Cs4Se9Sn3Sr in R3 by r2SCAN+rVV10 and r2SCAN -> 11 component of the elastic stiffness tensor in Voigt notation 32.4 GPa, 12 component of the elastic stiffness tensor in Voigt notation 11.4 GPa, 13 component of the elastic stiffness tensor in Voigt notation 13.6 GPa, 33 component of the elastic stiffness tensor in Voigt notation 42.8 GPa, 44 component of the elastic stiffness tensor in Voigt notation 11.0 GPa, 14 component of the elastic stiffness tensor in Voigt notation -1.1 GPa
CaIrO6Sc in P-31c by DFT (r2SCAN) -> 11 component of the elastic stiffness tensor in Voigt notation 216 GPa, 12 component of the elastic stiffness tensor in Voigt notation 109 GPa, 13 component of the elastic stiffness tensor in Voigt notation 68.0 GPa, 33 component of the elastic stiffness tensor in Voigt notation 98.1 GPa, 44 component of the elastic stiffness tensor in Voigt notation 50.4 GPa, 15 component of the elastic stiffness tensor in Voigt notation 12.8 GPa
As2V3 in P4/m by DFT (r2SCAN) -> 16 component of the elastic stiffness tensor in Voigt notation 15.2 GPa
CuNd2O14S2Te2 in P-1 by DFT (r2SCAN) -> 44 component of the elastic stiffness tensor in Voigt notation 30.9 GPa, 55 component of the elastic stiffness tensor in Voigt notation 43.1 GPa, 66 component of the elastic stiffness tensor in Voigt notation 26.5 GPa, 14 component of the elastic stiffness tensor in Voigt notation 9.7 GPa, 15 component of the elastic stiffness tensor in Voigt notation -1.2 GPa, 16 component of the elastic stiffness tensor in Voigt notation 11.3 GPa
Ba2CaN4W in Fddd by DFT (r2SCAN) -> 11 component of the elastic stiffness tensor in Voigt notation 133 GPa, 12 component of the elastic stiffness tensor in Voigt notation 50.0 GPa, 13 component of the elastic stiffness tensor in Voigt notation 60.4 GPa, 22 component of the elastic stiffness tensor in Voigt notation 161 GPa, 23 component of the elastic stiffness tensor in Voigt notation 60.1 GPa, 33 component of the elastic stiffness tensor in Voigt notation 120 GPa
Ca2Rh3Si5 in C2/c by DFT (r2SCAN) -> 44 component of the elastic stiffness tensor in Voigt notation 75.4 GPa, 55 component of the elastic stiffness tensor in Voigt notation 72.7 GPa, 66 component of the elastic stiffness tensor in Voigt notation 79.2 GPa, 15 component of the elastic stiffness tensor in Voigt notation 4.4 GPa, 25 component of the elastic stiffness tensor in Voigt notation 1.8 GPa, 35 component of the elastic stiffness tensor in Voigt notation -0.5 GPa
AsO7Sc3 in C222_1 by DFT (r2SCAN) -> 11 component of the elastic stiffness tensor in Voigt notation 253 GPa, 12 component of the elastic stiffness tensor in Voigt notation 93.2 GPa, 13 component of the elastic stiffness tensor in Voigt notation 147 GPa, 22 component of the elastic stiffness tensor in Voigt notation 383 GPa, 23 component of the elastic stiffness tensor in Voigt notation 121 GPa, 33 component of the elastic stiffness tensor in Voigt notation 375 GPa
MnIn2Zr2Se6 in C2/m by r2SCAN+rVV10 -> 11 component of the elastic stiffness tensor in Voigt notation 84.3 GPa, 12 component of the elastic stiffness tensor in Voigt notation 24.3 GPa, 13 component of the elastic stiffness tensor in Voigt notation 19.9 GPa, 22 component of the elastic stiffness tensor in Voigt notation 75.0 GPa, 23 component of the elastic stiffness tensor in Voigt notation 14.1 GPa, 33 component of the elastic stiffness tensor in Voigt notation 57.1 GPa
Ni4P16V in C2/c by DFT (r2SCAN) -> 44 component of the elastic stiffness tensor in Voigt notation 82.9 GPa, 55 component of the elastic stiffness tensor in Voigt notation 98.9 GPa, 66 component of the elastic stiffness tensor in Voigt notation 92.1 GPa, 15 component of the elastic stiffness tensor in Voigt notation 7.2 GPa, 25 component of the elastic stiffness tensor in Voigt notation -6.2 GPa, 35 component of the elastic stiffness tensor in Voigt notation -0.2 GPa
YIr3Si2 in Imma by DFT (r2SCAN) -> 44 component of the elastic stiffness tensor in Voigt notation 137 GPa, 55 component of the elastic stiffness tensor in Voigt notation 92.5 GPa, 66 component of the elastic stiffness tensor in Voigt notation 90.5 GPa
SnZn2 in Cmcm by DFT (r2SCAN) -> 44 component of the elastic stiffness tensor in Voigt notation 32.3 GPa, 55 component of the elastic stiffness tensor in Voigt notation 40.2 GPa, 66 component of the elastic stiffness tensor in Voigt notation 19.4 GPa
CaNi2(PO4)2 in C2/c by r2SCAN+U -> 44 component of the elastic stiffness tensor in Voigt notation 25.5 GPa, 55 component of the elastic stiffness tensor in Voigt notation 38.9 GPa, 66 component of the elastic stiffness tensor in Voigt notation 51.6 GPa, 15 component of the elastic stiffness tensor in Voigt notation 0.9 GPa, 25 component of the elastic stiffness tensor in Voigt notation 11.9 GPa, 35 component of the elastic stiffness tensor in Voigt notation 18.5 GPa
ilmenite-type MnSnO3 in R-3 by r2SCAN+U -> 11 component of the elastic stiffness tensor in Voigt notation 287 GPa, 12 component of the elastic stiffness tensor in Voigt notation 145 GPa, 13 component of the elastic stiffness tensor in Voigt notation 100 GPa, 33 component of the elastic stiffness tensor in Voigt notation 203 GPa, 44 component of the elastic stiffness tensor in Voigt notation 42.4 GPa, 14 component of the elastic stiffness tensor in Voigt notation 10.8 GPa
alpha-BiClO3Se by DFT (r2SCAN) -> 44 component of the elastic stiffness tensor in Voigt notation 27.2 GPa, 55 component of the elastic stiffness tensor in Voigt notation 24.6 GPa, 66 component of the elastic stiffness tensor in Voigt notation 21.1 GPa
CoFe3(PO4)4 in Pm by r2SCAN+U -> 46 component of the elastic stiffness tensor in Voigt notation -1.7 GPa
In3MgSr in I-4m2 by DFT (r2SCAN) -> 11 component of the elastic stiffness tensor in Voigt notation 75.0 GPa, 12 component of the elastic stiffness tensor in Voigt notation 24.0 GPa, 13 component of the elastic stiffness tensor in Voigt notation 22.8 GPa, 33 component of the elastic stiffness tensor in Voigt notation 91.7 GPa, 44 component of the elastic stiffness tensor in Voigt notation 30.5 GPa, 66 component of the elastic stiffness tensor in Voigt notation 22.7 GPa
Nb2Ta3W4 in C2/m by DFT (r2SCAN) -> 46 component of the elastic stiffness tensor in Voigt notation -1.2 GPa
Zr3Si2 in P4/mbm by DFT (r2SCAN) -> 11 component of the elastic stiffness tensor in Voigt notation 287 GPa, 12 component of the elastic stiffness tensor in Voigt notation 60.5 GPa, 13 component of the elastic stiffness tensor in Voigt notation 88.5 GPa, 33 component of the elastic stiffness tensor in Voigt notation 199 GPa, 44 component of the elastic stiffness tensor in Voigt notation 109 GPa, 66 component of the elastic stiffness tensor in Voigt notation 87.7 GPa
C9H11Cl2NO2 in C2/m by r2SCAN+rVV10 -> 44 component of the elastic stiffness tensor in Voigt notation 6.9 GPa, 55 component of the elastic stiffness tensor in Voigt notation 6.2 GPa, 66 component of the elastic stiffness tensor in Voigt notation 2.7 GPa, 15 component of the elastic stiffness tensor in Voigt notation 0.3 GPa, 25 component of the elastic stiffness tensor in Voigt notation 2.1 GPa, 35 component of the elastic stiffness tensor in Voigt notation 4.0 GPa
maricite-type AgMgO4V by DFT (r2SCAN) -> 11 component of the elastic stiffness tensor in Voigt notation 176 GPa, 12 component of the elastic stiffness tensor in Voigt notation 62.6 GPa, 13 component of the elastic stiffness tensor in Voigt notation 85.2 GPa, 22 component of the elastic stiffness tensor in Voigt notation 155 GPa, 23 component of the elastic stiffness tensor in Voigt notation 76.3 GPa, 33 component of the elastic stiffness tensor in Voigt notation 193 GPa
TiV2Ru in Immm by DFT (r2SCAN) -> 11 component of the elastic stiffness tensor in Voigt notation 393 GPa, 12 component of the elastic stiffness tensor in Voigt notation 143 GPa, 13 component of the elastic stiffness tensor in Voigt notation 105 GPa, 22 component of the elastic stiffness tensor in Voigt notation 355 GPa, 23 component of the elastic stiffness tensor in Voigt notation 155 GPa, 33 component of the elastic stiffness tensor in Voigt notation 341 GPa
C16H20NiO10 in P-1 by r2SCAN+rVV10 -> 24 component of the elastic stiffness tensor in Voigt notation 2.2 GPa, 25 component of the elastic stiffness tensor in Voigt notation 0.3 GPa, 26 component of the elastic stiffness tensor in Voigt notation -6.9 GPa, 34 component of the elastic stiffness tensor in Voigt notation 0.7 GPa, 35 component of the elastic stiffness tensor in Voigt notation 30.7 GPa, 36 component of the elastic stiffness tensor in Voigt notation -1.6 GPa
CaMgO7P2 in P-1 by DFT (r2SCAN) -> 11 component of the elastic stiffness tensor in Voigt notation 154 GPa, 12 component of the elastic stiffness tensor in Voigt notation 58.5 GPa, 13 component of the elastic stiffness tensor in Voigt notation 51.2 GPa, 22 component of the elastic stiffness tensor in Voigt notation 199 GPa, 23 component of the elastic stiffness tensor in Voigt notation 49.2 GPa, 33 component of the elastic stiffness tensor in Voigt notation 95.6 GPa
C2H6FeO6 in P2_1/c by r2SCAN+U+rVV10 -> 44 component of the elastic stiffness tensor in Voigt notation 15.7 GPa, 55 component of the elastic stiffness tensor in Voigt notation 12.9 GPa, 66 component of the elastic stiffness tensor in Voigt notation 11.4 GPa, 15 component of the elastic stiffness tensor in Voigt notation -6.8 GPa, 25 component of the elastic stiffness tensor in Voigt notation -2.7 GPa, 35 component of the elastic stiffness tensor in Voigt notation 1.4 GPa